Simulation summary

hexagonal TaMnGe (21-31) [P-62m]
functional: DFT (r2SCAN)
surface energy: 2.13 J/m²

L12 VCo3, +2% equibiaxial strain in (111)
functional: SOGGA
calculated band gap: 0.00 eV

Ag3CuS2 [R-3m]
functional: PET-OMat-S (machine-learned potential)
lowest optical phonon at the zone centre (negative if imaginary): 26.64 cm⁻¹

Na2CuFeO4 [P2/m]
functional: r2SCAN+U
energy of formation: -1.43 eV per atom

triclinic PbSn3(SO4)4F8 [P1]
functional: hybrid DFT (HSE06)
calculated band gap: 3.42 eV

rhombohedral InBN2 [R3m]
functional: GW (G0W0@HSE06)
calculated smallest direct gap: 2.310 eV

scheelite-type CaSeO4, calcium vacancy, Δμ from equilibrium with the host's decomposition products
functional: r2SCAN with HSE06 band edges
remark: further charges may be stable
formation energy with Fermi level at valence band top (charge +1): 3.50 eV
formation energy with Fermi level at valence band top (charge 0): 4.72 eV
formation energy with Fermi level at valence band top (charge -1): 5.94 eV
formation energy with Fermi level at valence band top (charge -2): 7.94 eV

orthorhombic FeIrSi [Pnma]
functional: r2SCAN + spin-orbit coupling
spin magnetisation: 0.84 T

RhGeTe3 [R-3], interstitial H
functional: r2SCAN+rVV10 with HSE06 band edges
transition level above valence band (+1/0): 0.34 eV
transition level below conduction band (+1/0): 0.26 eV
transition level above valence band (0/-1): 0.43 eV
transition level below conduction band (0/-1): 0.17 eV

trigonal BaAg2MgV2O8 [P-3], silver vacancy
functional: DD-RSH-CAM
remark: further charges may be stable
transition level above valence band (+1/0): 0.86 eV
transition level below conduction band (+1/0): 4.94 eV
transition level above valence band (0/-1): 1.30 eV
transition level below conduction band (0/-1): 4.50 eV

orthorhombic Y3GaS6 [Cmc2_1], gallium antisite on the sulfur site, 4a (0, 0.46, 0.77)
functional: r2SCAN with HSE06 band edges
remark: further charges may be stable
transition level above valence band (+3/+2): 1.38 eV
transition level below conduction band (+3/+2): 1.72 eV
transition level above valence band (+2/+1): 1.54 eV
transition level below conduction band (+2/+1): 1.55 eV
transition level above valence band (+1/0): 2.05 eV
transition level below conduction band (+1/0): 1.05 eV

rhombohedral Na4La3NpTe8 [R-3m]
functional: r2SCAN+rVV10
electrons per atom (filled shells, Te 5s): 1.7
band centre from the valence band top (filled shells, Te 5s): -10.33 eV
electrons per atom (filled shells, Te 5p): 4.7
band centre from the valence band top (filled shells, Te 5p): -1.93 eV

hexagonal La3CuAu2In3 [P-62m]
functional: DFT (r2SCAN)
plasma frequency: 2.93 eV
rms Fermi velocity: 4.19 ×10⁵ m/s
resistivity times mean free path: 25.7 ×10⁻¹⁶ Ω m²
lowest plasma frequency: 2.17 eV
highest plasma frequency: 4.04 eV
resistivity times mean free path along best axis: 14.8 ×10⁻¹⁶ Ω m²

orthorhombic KPaVO4 [Imma]
functional: hybrid DFT (HSE06)
sizes of the largest moments within atomic spheres (V): 2.24 μB

orthorhombic V4CrMo3 [Fmmm]
functional: r2SCAN+rVV10
volume: 13.8 Å³ per atom

tetragonal InCrAsO6 [P4_2nm]
functional: hybrid DFT (HSE06)
calculated least direct gap: 1.72 eV

cubic Li2AgSb [F-43m]
functional: DFT (r2SCAN)
calculated least direct gap: 0.66 eV
calculated band gap with spin-orbit coupling: 0.50 eV

zinc-blende SiGe, tin-fluorine pair (Sn_Ge–F_i), compositionally ordered alloy
functional: DFT (r2SCAN)
transition level above valence band (+1/-1): 0.17 eV

triclinic Bi3SbO7 [P-1], substitutional chlorine on the oxygen site, Wyckoff position 2i (0.47, 0.38, 0.18)
functional: r2SCAN with HSE06 band edges
transition level above valence band (+1/-1): 2.57 eV
transition level below conduction band (+1/-1): 0.96 eV

orthorhombic SrInGe [Pnma]
functional: DFT (r2SCAN)
electrons per atom (filled shells, In 5s): 1.3
band centre from the Fermi level (filled shells, In 5s): -5.51 eV
electrons per atom (filled shells, In 5p): 2.1
band centre from the Fermi level (filled shells, In 5p): -3.38 eV
electrons per atom (filled shells, Ge 4s): 1.5
band centre from the Fermi level (filled shells, Ge 4s): -8.29 eV

double perovskite Y2CoMnO6, at a temperature of 300 K
functional: r2SCAN+U
lattice thermal conductivity: 6.7 W/(m K)
isotopically pure lattice thermal conductivity: 6.7 W/(m K)
lattice thermal conductivity in 100 nm grains: 4.4 W/(m K)
lattice thermal diffusivity: 2.3 mm²/s
isochoric heat capacity: 2.94 MJ/(m³ K)
heat capacity weighted anharmonic linewidth percent of frequency: 1.7

1T-PtS2
functional: r2SCAN+rVV10
calculated least direct gap: 1.03 eV
calculated band gap with spin-orbit coupling: 0.83 eV
experiment: band gap = 0.95 eV (layer-type structure)

orthorhombic Al2BiSbO8 [Cmmm]
functional: DFT (r2SCAN)
hole mass (harmonic mean over directions): 1.350 m_e

trigonal Sr6N3BrF2 [P-3m1]
functional: r2SCAN + spin-orbit coupling
r2SCAN gap with the coupling: 1.98 eV